Formula, Symmetry, Theory, Remark, Result
NaAlS2, I-4m2, revTPSS, -, volume of the conventional unit cell (Z = 2) 163.0 Å³
ZrTiCu2Si4, P4mm, hybrid DFT (HSE06), -, volume of the conventional unit cell (8 atoms) 115.9 Å³
Mn2IrS6, P-1, r2SCAN+rVV10, -, volume of the conventional unit cell (Z = 2) 334.1 Å³
L-SbOF, Pnma, DFT (r2SCAN), -, volume of the conventional unit cell 212.3 Å³; number of formula units Z 4
InGaSSe, P63mc, r2SCAN+D3(BJ), -, volume of the conventional unit cell 202.9 Å³; number of formula units Z 2
Pt2PdCu3, P4/mmm, r2SCAN+D3(BJ), -, volume of the conventional unit cell (6 atoms) 78.90 Å³
Ba2WMoO8, I-4, DFT (r2SCAN), -, volume of the conventional unit cell (24 atoms) 403.2 Å³
Ga2AlAs3, I-4m2, PBEsol+D3, -, volume of the conventional unit cell (12 atoms) 271.6 Å³
zinc-blende CdTe, F-43m, revPBE+D3(BJ), -, volume of the conventional unit cell 277.1 Å³; number of formula units Z 4
rhombohedral BiAlO3, R3c, DFT (r2SCAN), -, "volume of the conventional unit cell (hexagonal axes, Z = 6) 333.9 Å³"
Hf2S, P63/mmc, DFT (PBEsol), -, volume of the conventional unit cell 113.1 Å³; number of formula units Z 2; volume per atom 18.85 Å³
ScU3Cu8Si8, I4mm, DFT (r2SCAN), doubtful, volume of the conventional unit cell (40 atoms) 622.2 Å³; volume per atom 15.56 Å³
Ti3ZnIn2, P4/mmm, PET-OMat-S (machine-learned potential), -, volume of the conventional unit cell 108.2 Å³; number of atoms in the cell 6
Fe2V3CGe3, P63/mcm, DFT (PBE), -, volume of the conventional unit cell 221.4 Å³; number of atoms in the cell 18
thortveitite-type Mn2P2O7, C2/m, PET-OMat-S (machine-learned potential), not the ground state, volume of the conventional unit cell (22 atoms) 262.3 Å³; volume per atom 11.92 Å³
Mg2VN3, Cc, DFT (r2SCAN), -, volume of the conventional unit cell (24 atoms) 290.4 Å³; volume per atom 12.10 Å³
Sn5C4Ge, P3m1, rev-vdW-DF2, -, volume of the conventional unit cell 183.7 Å³; number of formula units Z 1
Sc6CoAg2, Amm2, DFT (r2SCAN), -, volume of the conventional unit cell 376.6 Å³; number of formula units Z 2
NaCuPdBr6, R3, DFT (r2SCAN), -, volume of the conventional unit cell (hexagonal axes) 733.3 Å³; number of formula units Z 3
Cu3Zn, Pmm2, DFT (PBEsol), -, volume of the conventional unit cell 47.08 Å³; number of formula units Z 1; volume per atom 11.77 Å³
Bi23AlGe2O40, P1, r2SCANh, -, volume of the conventional unit cell (66 atoms) 1056 Å³; volume per atom 16.00 Å³
AuCuAlInTe4, C2, DFT (PBEsol), -, volume of the conventional unit cell 473.5 Å³; number of atoms in the cell 16; volume per atom 29.59 Å³
K2MgMnBr6, P21/c, r2SCAN+U+rVV10, -, volume of the conventional unit cell 567.2 Å³; number of formula units Z 2
LiCdBO3, P-1, hybrid DFT (HSE06), -, volume of the conventional unit cell 133.0 Å³; number of formula units Z 2; volume per atom 11.08 Å³